{"compound": "2D heterostructure PdS2/WSe2", "method": "r2SCAN+rVV10", "binding energy [meV/Å²]": 16.47, "spacing [Å]": 3.301, "interface dipole [eV]": 0.01}
{"compound": "MoTeS on PdS2", "method": "r2SCAN+rVV10", "binding energy [meV/Å²]": 16.9, "spacing [Å]": 3.20, "interface dipole [eV]": 0.123}
{"compound": "2D heterostructure HfSeS/PtSSe", "method": "r2SCAN+rVV10", "binding energy [meV/Å²]": 14.36, "spacing [Å]": 3.385, "interface dipole [eV]": 0.04}
{"compound": "CaI2 on CdPSe3", "method": "r2SCAN+rVV10", "binding energy [meV/Å²]": 9.47, "spacing [Å]": 3.71, "interface dipole [eV]": -0.0335}
{"compound": "WTeS on BiTeBr", "method": "r2SCAN+rVV10", "binding energy [meV/Å²]": 12.8, "spacing [Å]": 3.39, "interface dipole [eV]": -0.0240}
{"compound": "2D heterostructure Sb2Te2Se/InSe", "method": "r2SCAN+rVV10", "binding energy [meV/Å²]": 13.28, "spacing [Å]": 3.563, "interface dipole [eV]": -0.061}
{"compound": "2D heterostructure Ca(OH)2/Cu2WS4", "method": "r2SCAN+rVV10", "binding energy [meV/Å²]": 10.7, "spacing [Å]": 2.25, "interface dipole [eV]": -0.144}
{"compound": "2D heterostructure Bi2Te2Se/MoS2", "method": "r2SCAN+rVV10", "binding energy [meV/Å²]": 15.53, "spacing [Å]": 3.511, "interface dipole [eV]": -0.075}